Computed values

| Crystal | Symmetry | Theory | Remark | Total magnetic moment [μB/formula unit] |
|---|---|---|---|---|
| Pd7S8 | No. 81 | r2SCAN | - | 0.00 |
| MnPdF4 | No. 113 | r2SCAN+U | - | 0.00 |
| NiAgAl | P4mm | r2SCAN | - | 0.00 |
| K2LiGaN2 | Ibam | r2SCAN | - | 0.00 |
| VO2 | I41/amd | PBEsol | another spin order may be lower | 0.99 |
| Sr2AgCuF8 | No. 2 | r2SCAN | - | 0.00 |
| AlCoRuNi | Pmmm | PBEsol+SOC | another spin order may be lower | 2.46 |
| CaNi2O4 | No. 62 | r2SCAN+U | - | 2.00 |
| Sr2IrNiO6 | No. 87 | r2SCAN | - | 0.01 |
| Rb2NbVO6 | No. 11 | PBEsol | - | 0.00 |
| Li3Cr3CoO8 | C2/m | r2SCAN | another spin order may be lower | 2.00 |
| NiZnSb | No. 216 | r2SCAN | - | 0.00 |
| BaLaMnO4 | I4mm | PBEsol | - | 3.88 |
| CsSnSe3 | No. 2 | r2SCAN | - | 0.00 |
| U2Pt2In | No. 136 | r2SCAN | another spin order may be lower | 4.06 |
| NbMnPt2 | No. 139 | r2SCAN | not the ground state | 3.11 |
| MnAuGe | No. 129 | r2SCAN | - | 4.07 |
| Ca2CrRuO6 | C2/m | r2SCAN+U | - | 0.00 |
| BeB2CN4 | I-42m | HSE06 | - | 0.00 |
| Mn2Rh | No. 62 | r2SCAN | - | 0.00 |
| VAlO3 | No. 148 | HSE06 | other calculations of this phase find no net moment | 2.0 |
| Ba2HfSe4 | No. 139 | r2SCAN+rVV10 | - | 0.00 |
| Ac2AsTe | No. 194 | PBEsol | - | 0.00 |
| U8CuSb8Te7 | No. 107 | r2SCAN+rVV10 | - | 22.29 |
| PtPd2Ni6 | No. 12 | BEEF-vdW | another spin order may be lower | 5.08 |
| Gd2ZrO5 | Cmcm | TASK | other calculations of this phase find no net moment | 14.0 |
| VSi4C5 | P3m1 | vdW-DF-cx | another spin order may be lower | 0.60 |
| GeTeSe | No. 11 | r2SCAN+rVV10 | - | 0.00 |
| Ca3Bi | P63/mmc | PBE | - | 0.00 |
| Mo4FeCoB4 | P4/m | PBEsol | another spin order may be lower | 1.97 |
| Sc2Co2N3Cl3 | P-6m2 | HSEsol | not the ground state | 5.06 |
| Y5Ta2O12 | No. 12 | r2SCAN | - | 0.00 |